Simulation summary

Crystal & Symmetry & Functional & Result \\
\hline
cryolite (Na₃AlF₆) & - & optB86b-vdW & cell volume V (20 atoms) 237.0 Å³; volume per atom 11.85 Å³ \\
Cs₃TeO₄F & I4/mcm & HSE06 & unit cell volume 884.5 Å³; number of atoms in the cell 36 \\
LaIr₃GeSi & P6/mmm & PBE & volume of the unit cell 210.8 Å³; number of formula units Z 2 \\
MgScCuZn & F4̄3m & optPBE-vdW & unit cell volume (16 atoms) 274.5 Å³ \\
Zn2Cd3S2Te3 & Imm2 & PBEsol+D3 & unit cell volume 543.2 Å³; number of atoms in the cell 20 \\
Sn₅S₉Se & P3m1 & MACE-MPA-0+D3(BJ) (machine-learned potential) & volume of the unit cell 339.0 Å³; number of formula units Z 1; volume per atom 22.60 Å³ \\
Ca₃SnSe₄ & Pmmm & LDA & unit cell volume 199.7 Å³; number of atoms in the cell 8 \\
CdIn2SiO6 & R-3 & r²SCAN & unit-cell volume (hexagonal axes) 342.7 Å³; number of atoms in the cell 30 \\
InGa₂P₃ & Cmc2₁ & PET-OMAD-S (machine-learned potential) & unit cell volume (Z = 4) 522.5 Å³ \\
beta-V₂O₅ & P2₁/m & LDA & cell volume V 151.2 Å³; number of atoms in the cell 14; volume per atom 10.80 Å³ \\
NbOS & Cmmm & vdW-DF-C09 & unit cell volume (12 atoms) 183.2 Å³ \\
orthorhombic ZnGeN₂ & - & PET-MAD-S 1.6+D3(BJ) (machine-learned potential) & unit cell volume 179.7 Å³; number of formula units Z 4 \\
Mg3ZnN & Pm-3m & LDA & cell volume 73.72 Å³; number of atoms in the cell 5 \\
inverse trirutile Cr₂TeO₆ & - & r²SCAN+rVV10 & conventional cell volume 185.8 Å³; number of formula units Z 2 \\
CaLaIrCu & P3m1 & r²SCAN & cell volume (4 atoms) 97.57 Å³ \\
GaS & Pnnm & HSE06 & unit cell volume (Z = 4) 185.8 Å³ \\
W₃Cr₃C₂N₄ & P3m1 & MACE-MPA-0 (machine-learned potential) & unit-cell volume (Z = 1) 110.9 Å³ \\
Ag3PSe4 & Pmn21 & PBEsol & unit cell volume 372.8 Å³; number of atoms in the cell 16; volume per atom 23.30 Å³ \\
Ru2Ni & I4/mmm & HSE06 & unit cell volume (Z = 2) 74.58 Å³ \\
PuRh3 & R-3m & PET-OMat-S (machine-learned potential) & unit-cell volume (hexagonal axes, Z = 3) 196.8 Å³; volume per atom 16.40 Å³ \\
MgB₂C₂ & R3̄m & optB86b-vdW & cell volume (hexagonal axes, Z = 3) 132.8 Å³ \\
Ga₅Sb₃Se₃ & Pmm2 & PET-MAD-S 1.6 (machine-learned potential) & cell volume V (Z = 1) 310.3 Å³ \\
Ge₃As₄ & P31c & LDA & cell volume V 658.2 Å³; number of atoms in the cell 28; volume per atom 23.51 Å³ \\
GeAsS₃F & C2/m & HSE06+D3 & conventional cell volume 1063 Å³; number of atoms in the cell 48; volume per atom 22.14 Å³ \\
ordered MoAs₀.₄P₀.₆ & P6̄m2 & r²SCAN & unit cell volume (10 atoms) 150.8 Å³ \\
rutile MgF₂ & P4₂/mnm & SevenNet-l3i5+D3(BJ) (machine-learned potential) & cell volume V (6 atoms) 66.12 Å³ \\
Ge₆Se₅Te & C2/m & PET-OMat-S (machine-learned potential) & conventional cell volume 580.1 Å³; number of atoms in the cell 24; volume per atom 24.17 Å³ \\
RbTi(CO3)2 & R-3m & r²SCAN+rVV10 & unit-cell volume (hexagonal axes) 375.3 Å³; number of formula units Z 3; volume per atom 12.51 Å³ \\
MgZnVO₄ & Imma & MACE-MPA-0 (machine-learned potential) & unit-cell volume (Z = 4) 307.0 Å³ \\
PtCoNiSi₆ & Imm2 & MACE-MPA-0 (machine-learned potential) & cell volume (Z = 2) 255.4 Å³ \\
spinel CdGa₂O₄ & - & GFN1-xTB (tight binding) & volume of the conventional unit cell 688.3 Å³; number of formula units Z 8 \\
La₂Ni₆Cu₁₁ & R3̄m & r²SCAN & unit-cell volume (hexagonal axes, Z = 3) 764.4 Å³; volume per atom 13.41 Å³ \\